Simulation summary

NdEr3S6 [P2_1/m, No. 11], missing Nd atom (V_Nd) by HSE06 hybrid DFT (remark: 4f levels left out) -> E(-3/-1) - E_VBM 1.04 eV, E_CBM - E(-3/-1) 0.76 eV
TaNb2CN2 [Amm2, No. 38] by PET-OMat-S (machine-learned potential) -> formation energy from the elements -0.91 eV atom⁻¹
antiferroelectric NaCN [Pmmn] by r2SCAN meta-GGA -> conduction-band density-of-states effective mass 8.5 mₑ, electron effective density of states (Nc) at 300 K 6.3e+20 cm^-3, energy distance from the lowest conduction band to the next 0.00 eV, m_h* 3.1 mₑ, hole DOS mass m_dh 5.2 mₑ, effective valence band density of states (300 K) 3e+20 cm^-3
HgCd4SSe4 [R3m, No. 160] by Stillinger-Weber (force field) -> isotropic shear modulus μ (Hill approximation) 29.89 GPa, VRH Young's modulus 75.85 GPa, single-crystal elastic constant C11 97.53 GPa, single-crystal elastic constant C12 34.63 GPa, single-crystal elastic constant C13 31.61 GPa, single-crystal elastic constant C33 100.9 GPa